DFT results

We ran r²SCAN on Y2Mo2O7 (Fd-3m) and found that its unit cell volume (88 atoms) is 1082 Å³ and its volume per atom is 12.30 Å³. We ran HSE06 on palmierite-type tribarium phosphate and found that its cell volume V (hexagonal axes) is 577.6 Å³ and its number of formula units Z is 3. We ran PBE+U on MgCo3Al8O16 (P-4m2) and found that its cell volume V (28 atoms) is 273.3 Å³. When MgPd7Te2 (I4/mmm) is calculated with r²SCAN, the cell volume is 357.4 Å³ and the number of atoms in the cell is 20. We ran r2SCAN+rVV10 on K2MgCl4 (I4/mmm) and found that its unit cell volume is 371.6 Å³ and its number of formula units Z is 2. When Ca3RuO5 (Pmma) is calculated with r²SCAN, the unit-cell volume is 228.4 Å³ and the number of formula units Z is 2. We ran LDA on beta-zirconium monosilicide and found that its cell volume is 135.2 Å³ and its number of atoms in the cell is 8. We ran PET-OMAD-S (machine-learned potential) on loellingite iron diarsenide and found that its volume of the conventional unit cell is 88.61 Å³, its number of formula units Z is 2 and its volume per atom is 14.77 Å³.